compound	symmetry	system	method	(3+/2+) CTL above the VBM [eV]	(3+/2+) CTL below the CBM [eV]	(2+/1+) CTL above the VBM [eV]	(2+/1+) CTL below the CBM [eV]	(1+/0) CTL above the VBM [eV]	(1+/0) CTL below the CBM [eV]
YZnAsO	P4/nmm	As on O's site	DFT-HSE06	0.07	1.73	0.18	1.62	0.85	0.94